First-principles data

HSE03 run on Zr3FeRh2 [P4/mmm] (remark: doubtful) finished: volume of the unit cell = 105.7 Å³, number of atoms in the cell = 6
DFT-r2SCAN run on BaRa2PbF8 [P4/mmm] finished: unit cell volume (Z = 1) = 240.8 Å³, volume per atom = 20.07 Å³
PET-MAD-S 1.6 (machine-learned potential) run on LiScS2 [P-6m2] finished: cell volume V = 83.68 Å³, number of formula units Z = 1, volume per atom = 20.92 Å³
DFT-r2SCAN run on ordered Hf0.875Zr0.125O2 [I-4m2] finished: cell volume = 533.8 Å³, number of atoms in the cell = 48, volume per atom = 11.12 Å³